{"compound": "SrTi2HfO6", "space_group": "P-6m2", "method": "PBEsol", "unit-cell volume (10 atoms) [Å³]": 132.4, "volume per atom [Å³]": 13.24}
{"compound": "Na₃CrO₄", "space_group": "P-42m", "method": "r2SCAN", "unit-cell volume [Å³]": 115.6, "number of atoms in the cell": 8}
{"compound": "In₃AlPSb₃", "space_group": "Amm2", "method": "HSE12s", "unit-cell volume [Å³]": 496.0, "number of formula units Z": 2, "volume per atom [Å³]": 31.00}
{"compound": "BeCdSSe", "space_group": "R3m", "method": "HSE06", "unit-cell volume (hexagonal axes, Z = 3) [Å³]": 252.6}
{"compound": "Al₂O₃", "space_group": "Pnma", "method": "PET-MAD-S 1.6 (machine-learned potential)", "remark": "doubtful: a label or description may not fit the structure that was computed", "unit-cell volume [Å³]": 211.6, "number of atoms in the cell": 20}
{"compound": "Al₃PAs₂", "space_group": "P3m1", "method": "PBE+D3(BJ)", "unit-cell volume (Z = 1) [Å³]": 131.7, "volume per atom [Å³]": 21.95}
{"compound": "BaCr2F8", "space_group": "I422", "method": "PBE+U", "unit-cell volume (22 atoms) [Å³]": 338.8}
{"compound": "D0a TaNi₃", "method": "EAM (force field)", "unit-cell volume (Z = 2) [Å³]": 95.45}
{"compound": "La₂RuCuZn", "space_group": "P2₁/m", "method": "r2SCAN", "unit-cell volume [Å³]": 227.1, "number of formula units Z": 2}
{"compound": "Ga(NH₃)H₃", "space_group": "P2₁/m", "method": "HSE06+D3", "unit-cell volume (16 atoms) [Å³]": 164.5}
{"compound": "ZnNi₁₇O₁₈(SeO₃)₂", "space_group": "R-3m", "method": "r2SCAN+U", "unit-cell volume (hexagonal axes, 132 atoms) [Å³]": 1374}
{"compound": "Mg₁₇Zn₅Ga₂Se₂₄", "space_group": "Pm", "method": "HSEsol", "unit-cell volume (48 atoms) [Å³]": 1202, "volume per atom [Å³]": 25.05}
{"compound": "RbTlBr₄", "space_group": "I4₁/a", "method": "r2SCAN", "unit-cell volume [Å³]": 938.4, "number of atoms in the cell": 24}
{"compound": "WMoS₄", "space_group": "Pmn2₁", "method": "r2SCAN", "unit-cell volume [Å³]": 458.2, "number of formula units Z": 4}
{"compound": "Be₇C₂N₂", "space_group": "Fd-3m", "method": "r2SCAN", "unit-cell volume [Å³]": 593.1, "number of atoms in the cell": 88}
{"compound": "HgF", "space_group": "F-43m", "method": "r2SCAN+D3(BJ)", "unit-cell volume (8 atoms) [Å³]": 171.2}